Q: What does r2SCAN meta-GGA give for tetragonal Mn2Pd9Te in P4/mmm?
A: The electric field gradient Vzz at Mn is 0.25 ×10²¹ V/m², the EFG asymmetry parameter η at the Mn site is 0.00, the absolute value of eQV_zz/h at the manganese nucleus is 2.01 MHz, the max. NQR freq. (Mn) is 0.602 MHz, the electric field gradient Vzz at Te is 8.47 ×10²¹ V/m² and the EFG asymmetry parameter η at the Te site is 0.00.

Task: estimate the r2SCAN meta-GGA result for trigonal Fr2Ga2Sb2O7 in P-3m1.
Answer: electric field gradient Vzz at Sb -31.9 ×10²¹ V/m², EFG asymmetry parameter η at the Sb site 0.00, absolute value of eQV_zz/h at the antimony nucleus 419 MHz and max. NQR freq. (Sb) 126 MHz

Q: What does r2SCAN meta-GGA give for trigonal YInTeO6 in P-31c?
A: The electric field gradient Vzz at Te is 2.18 ×10²¹ V/m², the EFG asymmetry parameter η at the Te site is 0.00, the electric field gradient Vzz at O is 10.2 ×10²¹ V/m², the EFG asymmetry parameter η at the O site is 0.77, the absolute value of eQV_zz/h at the oxygen nucleus is 6.33 MHz and the max. NQR freq. (O) is 1.74 MHz.

Q: What does r2SCAN+rVV10 give for orthorhombic C8H6Br2CdN4 in Cmcm?
A: The electric field gradient Vzz at Cd is -6.21 ×10²¹ V/m², the EFG asymmetry parameter η at the Cd site is 0.06, the electric field gradient Vzz at Br is -16.1 ×10²¹ V/m², the EFG asymmetry parameter η at the Br site is 0.25, the absolute value of eQV_zz/h at the bromine nucleus is 120 MHz and the max. NQR freq. (Br) is 60.6 MHz.

Task: estimate the r2SCAN meta-GGA result for rhombohedral EuHf(BO3)2 in R-3.
Answer: electric field gradient Vzz at O -5.51 ×10²¹ V/m², EFG asymmetry parameter η at the O site 0.99, absolute value of eQV_zz/h at the oxygen nucleus 3.41 MHz and max. NQR freq. (O) 0.905 MHz

Q: What does r2SCAN meta-GGA give for triclinic Ir4PdB4 in P-1?
A: The electric field gradient Vzz at Pd is 3.72 ×10²¹ V/m², the EFG asymmetry parameter η at the Pd site is 0.70, the absolute value of eQV_zz/h at the palladium nucleus is 59.3 MHz and the max. NQR freq. (Pd) is 16.5 MHz.

Q: What does r2SCAN meta-GGA give for tetragonal Fe4Ni15As in P4/mmm?
A: The electric field gradient Vzz at As is 4.08 ×10²¹ V/m², the EFG asymmetry parameter η at the As site is 0.00, the absolute value of eQV_zz/h at the arsenic nucleus is 30.7 MHz and the max. NQR freq. (As) is 15.4 MHz.

Q: What does r2SCAN meta-GGA give for cubic perovskite SrTiO3?
A: The electric field gradient Vzz at Sr is 0.00 ×10²¹ V/m², the electric field gradient Vzz at Ti is 0.00 ×10²¹ V/m², the electric field gradient Vzz at O is 1.61 ×10²¹ V/m², the EFG asymmetry parameter η at the O site is 0.00, the absolute value of eQV_zz/h at the oxygen nucleus is 0.996 MHz and the max. NQR freq. (O) is 0.299 MHz.

Task: estimate the r2SCAN meta-GGA result for monoclinic CaAgBiS3 in P21/m.
Answer: electric field gradient Vzz at Bi -14.7 ×10²¹ V/m², EFG asymmetry parameter η at the Bi site 0.25, absolute value of eQV_zz/h at the bismuth nucleus 150 MHz and max. NQR freq. (Bi) 24.9 MHz

Q: What does r2SCAN+rVV10 give for triclinic C16H13NO4 in P-1?
A: The electric field gradient Vzz at N is -2.56 ×10²¹ V/m², the EFG asymmetry parameter η at the N site is 0.17, the absolute value of eQV_zz/h at the nitrogen nucleus is 1.26 MHz and the max. NQR freq. (N) is 1.00 MHz.

Task: estimate the r2SCAN+rVV10 result for Rb2ZnPH in P21/m.
Answer: electric field gradient Vzz at H 0.55 ×10²¹ V/m², EFG asymmetry parameter η at the H site 0.13, absolute value of eQV_zz/h at the hydrogen nucleus 0.038 MHz and max. NQR freq. (H) 0.030 MHz

Q: What does r2SCAN meta-GGA give for hexagonal NdPdZn in P-62m?
A: The electric field gradient Vzz at Zn is 1.55 ×10²¹ V/m², the EFG asymmetry parameter η at the Zn site is 0.56, the absolute value of eQV_zz/h at the zinc nucleus is 4.58 MHz and the max. NQR freq. (Zn) is 1.30 MHz.

Task: estimate the r2SCAN meta-GGA result for Ga3AlP4 in P-43m.
Answer: electric field gradient Vzz at Ga -0.015 ×10²¹ V/m², EFG asymmetry parameter η at the Ga site 0.00, absolute value of eQV_zz/h at the gallium nucleus 0.061 MHz, max. NQR freq. (Ga) 0.030 MHz, electric field gradient Vzz at Al 0.00 ×10²¹ V/m² and electric field gradient Vzz at P -2.20 ×10²¹ V/m²

Q: What does r2SCAN+U give for monoclinic PbCo3(P2O7)2 in P21/c?
A: The electric field gradient Vzz at Pb is 8.43 ×10²¹ V/m² and the EFG asymmetry parameter η at the Pb site is 0.93.

Q: What does r2SCAN meta-GGA give for orthorhombic Ti6Fe5Ni in Cmmm?
A: The electric field gradient Vzz at Ni is 0.46 ×10²¹ V/m², the EFG asymmetry parameter η at the Ni site is 0.84, the absolute value of eQV_zz/h at the nickel nucleus is 1.80 MHz and the max. NQR freq. (Ni) is 0.998 MHz.

Task: estimate the r2SCAN meta-GGA result for tetragonal ordered Hf3In0.25Al0.75 in P4/mmm.
Answer: electric field gradient Vzz at In 1.71 ×10²¹ V/m², EFG asymmetry parameter η at the In site 0.00, absolute value of eQV_zz/h at the indium nucleus 31.9 MHz and max. NQR freq. (In) 5.32 MHz

Q: What does r2SCAN meta-GGA give for tetragonal ordered Cd0.5Zn0.5SiAs2 in I-4?
A: The electric field gradient Vzz at As is -13.9 ×10²¹ V/m², the EFG asymmetry parameter η at the As site is 0.81, the absolute value of eQV_zz/h at the arsenic nucleus is 104 MHz and the max. NQR freq. (As) is 57.5 MHz.

Q: What does r2SCAN meta-GGA give for orthorhombic Fe2CoAl2B2 in Cmmm?
A: The electric field gradient Vzz at Al is -0.27 ×10²¹ V/m², the EFG asymmetry parameter η at the Al site is 0.18, the absolute value of eQV_zz/h at the aluminum nucleus is 0.951 MHz, the max. NQR freq. (Al) is 0.284 MHz, the electric field gradient Vzz at B is -0.37 ×10²¹ V/m² and the EFG asymmetry parameter η at the B site is 0.49.

Q: What does r2SCAN meta-GGA give for orthorhombic LaAg3Ga in Cmcm?
A: The electric field gradient Vzz at La is -3.57 ×10²¹ V/m², the EFG asymmetry parameter η at the La site is 0.79, the absolute value of eQV_zz/h at the lanthanum nucleus is 17.8 MHz, the max. NQR freq. (La) is 3.56 MHz, the electric field gradient Vzz at Ga is -1.09 ×10²¹ V/m² and the EFG asymmetry parameter η at the Ga site is 0.99.

Q: What does r2SCAN meta-GGA give for trigonal CaSnRuO6 in P-31c?
A: The electric field gradient Vzz at Ru is 3.73 ×10²¹ V/m², the EFG asymmetry parameter η at the Ru site is 0.00, the absolute value of eQV_zz/h at the ruthenium nucleus is 41.5 MHz, the max. NQR freq. (Ru) is 12.4 MHz, the electric field gradient Vzz at O is 4.49 ×10²¹ V/m² and the EFG asymmetry parameter η at the O site is 0.56.

Task: estimate the r2SCAN meta-GGA result for orthorhombic ZrTiAuN in Cmcm.
Answer: electric field gradient Vzz at Zr -5.05 ×10²¹ V/m², EFG asymmetry parameter η at the Zr site 0.69, absolute value of eQV_zz/h at the zirconium nucleus 21.5 MHz, max. NQR freq. (Zr) 5.99 MHz, electric field gradient Vzz at Ti 0.72 ×10²¹ V/m² and EFG asymmetry parameter η at the Ti site 0.48

Task: estimate the r2SCAN+rVV10 result for rhombohedral PuI2F in R3m.
Answer: electric field gradient Vzz at F -6.78 ×10²¹ V/m² and EFG asymmetry parameter η at the F site 0.00

Task: estimate the r2SCAN meta-GGA result for RaSiH6 in R-3m.
Answer: electric field gradient Vzz at Ra -2.19 ×10²¹ V/m², EFG asymmetry parameter η at the Ra site 0.00, electric field gradient Vzz at Si -0.99 ×10²¹ V/m², EFG asymmetry parameter η at the Si site 0.00, electric field gradient Vzz at H 0.99 ×10²¹ V/m² and EFG asymmetry parameter η at the H site 0.23

Q: What does r2SCAN meta-GGA give for orthorhombic Ca2Au4Zn5 in Fmmm?
A: The electric field gradient Vzz at Ca is 4.28 ×10²¹ V/m², the EFG asymmetry parameter η at the Ca site is 0.11, the absolute value of eQV_zz/h at the calcium nucleus is 4.22 MHz and the max. NQR freq. (Ca) is 0.903 MHz.